AgHg₂GaS₄ (I-42m, No. 121) by optPBE-vdW -> unit-cell volume 397.7 Å³, number of atoms in the cell 16
Sr₂MgIn₂N₄ (C2/c, No. 15) by r²SCAN -> cell volume V (36 atoms) 590.4 Å³